DFT results

When V$_2$CoNi$_3$ [P4/mmm] is calculated with LDA+SOC (remark: another spin order may be lower), the net moment is 2.20 μB/formula unit.
We ran r²SCAN on Ba$_2$Gd$_5$Bi$_2$Te$_5$ [I4/mmm] and found that its net moment is 0.00 μB/formula unit.
We ran PBE on Pu2RuAg [P4/mmm] and found that its net moment is 4.35 μB/formula unit.
When Mn$_3$AlC [Pm$\bar{3}$m] is calculated with LDA (remark: other calculations of this phase find no net moment), the net moment is 4.63 μB/formula unit.